Simulation summary

At the PBEsol, with HSE06's band energies level, orthorhombic barium bromide iodide (BaIBr) [Pnma] shows a momentum relaxation time of holes of 5 fs, a hole mobility from full matrix elements, along the best axis of 11 cm²/(V s), a size of the Seebeck coefficient with 10¹⁸ holes per cm³, by that model of 490 μV/K, a holes' density-of-states mass on HSE06's bands of 1.04 mₑ, a weighted electron mobility, the mobility times the density-of-states mass to the power 3/2 of 9 cm²/(V s) and a weighted hole mobility, the mobility times the density-of-states mass to the power 3/2 of 8 cm²/(V s).